DFT results

compound & space group & theory & result \\
\hline
cubic Ti$_{2}$U & Fd$\bar{3}$m, cubic & r²SCAN & conventional cell volume 442.8 Å³; number of atoms in the cell 24 \\
RbYZnBr6 & P312 & r²SCAN+rVV10 & conventional cell volume (9 atoms) 314.4 Å³ \\
Hg2AsI & R3m & PET-MAD-S 1.6 (machine-learned potential) & conventional cell volume (hexagonal axes) 411.4 Å³; number of formula units Z 3; volume per atom 34.28 Å³ \\
monoclinic Si$_{2}$Sn & C2/m, monoclinic & MACE-MPA-0 (machine-learned potential) & conventional cell volume (Z = 4) 298.5 Å³ \\